First-principles data

1. TlLuS2 (R-3m): r²SCAN+rVV10 theoretical direct band gap 2.87 eV
2. YZn3As3 (Ama2): r2SCAN Vzz at the Y nucleus 1.86 ×10²¹ V/m², EFG asymmetry parameter η at the Y site 0.01
3. TmOsB2 (Pnma), 189Os Mössbauer spectrum: r2SCAN Os isomer shift relative to a ¹⁸⁹Ir source -0.07 mm/s
4. CaSnSe3 (R-3): r²SCAN+rVV10 VB1–VB2 splitting 0.00 eV
5. Ta2MoSe4Te2 (P3m1): r2SCAN density of states within about 0.2 eV of the Fermi energy 0.637 states/eV per atom
6. Ta2GaC (R3m): r2SCAN reflectivity for light of wavelength 450 nm 46 %, reflectivity for light of wavelength 550 nm 47 %, reflectivity for light of wavelength 633 nm 51 %, reflectivity for light of wavelength 650 nm 53 %
7. SrPd2InSi (P4/nmm): r2SCAN Re εr at 633 nm wavelength -13, imaginary part of the dielectric function at 633 nm 9.9
8. La3NiAl2O9 (P321): r²SCAN+U average volume per atom 11.1 Å³/atom
9. VF3·2H2O (P2_1/c): HSE06 theoretical energy band gap 3.59 eV
10. ilmenite CoMnO3: r²SCAN+U centroid of the Co-projected phonon DOS 212 cm^-1, centroid of the Mn-projected phonon DOS 343 cm^-1, centroid of the O-projected phonon DOS 478 cm^-1
11. PdPt (I41/amd): r2SCAN Curie temp. 427 K, magnetic transition temperature (MFA) 541 K, Weiss constant θ 541 K, magnon bandwidth 963 meV
12. SrPbI4 (P2/m): r²SCAN+rVV10 E_above_hull 7 meV per atom, cohesive energy (E_coh) 3.14 eV/atom, ρ_calc 5.07 g/cc, formation energy with SOC -1.277 eV/atom
13. Ti6CO2N3 (C2/m): r2SCAN C11 467 GPa, C12 161 GPa, C13 158 GPa, C22 451 GPa, C23 165 GPa, C33 457 GPa
14. La3Co3Ni3As5P (P2), two widely spaced dopants: r²SCAN+rVV10 density of states within about 0.4 eV of the Fermi energy 0.558 states/eV per atom
15. tetragonal WO3 (P4/nmm): G₀W₀@r²SCAN one-shot GW band gap 1.73 eV; vs measured: WO3 (phase not stated): band gap = 2.7 eV (indirect, approximate)
16. AuP2 (Cmmm): r2SCAN ρλ along the worst axis 21.6 ×10⁻¹⁶ Ω m²
17. LaSiGe (P6/mmm): r2SCAN ρ0λ along c 19.22 10⁻¹⁶ Ω m²
18. Mn2FeInN (P4/mmm): r2SCAN modulus of elasticity in shear 69.9 GPa, elastic modulus 176 GPa, Poisson coefficient 0.26, ρ_calc 7.51 g/cc, bulk modulus under hydrostatic loading 120 GPa, universal anisotropic index 0.20
19. CsPbO6I (P312), at a pressure of 20 GPa: PBEsol minimum optical phonon frequency ω_min at the Γ point (imaginary modes negative) -92.45 cm^-1
20. LaPd9Zn3 (C2/m): r2SCAN Re εr at 633 nm wavelength -2.3, imaginary part of the dielectric function at 633 nm 19
21. zinc-blende SiGe (F-43m), at 6 GPa: r²SCANh theoretical direct band gap 3.249 eV
22. SrRhAl4Si2 (P4/mmm): r2SCAN CIELAB lightness 77, color coordinate a* -2, b* (CIELAB color) 2, C* 2
23. Hf4PdCuP2 (Pm): r2SCAN ρλ along the worst axis 42.5 ×10⁻¹⁶ Ω m²
24. Am6TeO12 (R-3): r2SCAN NN Te–O separation 1.96 Å, NN Am–O separation 2.24 Å
25. RaCu3O4 (Cmmm): r2SCAN formation energy per atom -1.26 eV/atom
26. In2Te2Se (Cc), N substituting for Te (N_Te), site at 0.15 0.28 0.9, multiplicity 4, Wyckoff letter a: r²SCAN+rVV10 with HSE06 band edges (remark: further charges may be stable) ZPL position for electron capture by a center of charge 0 1.45 eV, relaxation energy E_rel (electron capture, initial charge 0) 0.31 eV, average phonon energy for electron capture in charge state 0 21 meV, lower bound on the Huang–Rhys factor S for electron capture in charge state 0 15.0, classical electron capture barrier for charge state 0 1.04 eV, free-to-bound emission peak (radiative electron capture, initial q = 0) 1.14 eV
27. K4IrS4 (C2/m): TASK (remark: not the ground state) net magnetization 0.33 μ_B/atom
28. VFe5 (P4/mmm): r2SCAN formation energy per atom -0.07 eV/atom
29. La2AcHg (P4/mmm): r2SCAN theoretical Eg (with SOC) 0.00 eV
30. Ba2OsC2 (Fmmm): r2SCAN ρ_calc 7.10 g/cc, energy relative to the most stable decomposition products 171 meV per atom, cohesive energy (E_coh) 5.40 eV/atom, electronic density of states at the Fermi level N(EF) 0.37 per eV per atom
31. BaLaAg2 (Pmn2_1): r2SCAN theoretical energy band gap 0.00 eV
32. BaMg2As2 (P-3m1), at the lattice parameters of BaMg2P2: DD-RSH-CAM theoretical direct band gap 2.363 eV